DFT results

Crystal  Symmetry  Theory  Remark  Total moment μ$_{tot}$ [μB per formula unit]
AgCuS  Cmcm  r2SCAN  -  0.00
Na$_2$VF$_4$ (sodium vanadium fluoride)  Cmmm  r2SCAN+U  -  0.00
Fe-Co-Pd-Ni compound FeCoPdNi  Pmmm  PBE  another spin order may be lower  5.57
gadolinium(II) iodide  P2/c  r2SCAN+rVV10  -  0.00
CaCdBe(SO$_4$)F$_4$  Pmma  r2SCAN  -  0.00
ZnBe$_2$Te$_3$ (zinc beryllium telluride)  Cc  HSEsol  -  0.00
Sc$_4$Nb$_5$C$_4$N$_5$  P$\bar{3}$m1  PBEsol  -  0.00
Ag$_2$BiZn$_2$GaTe$_2$O$_{12}$  I4$_1$/acd  r2SCAN  -  0.00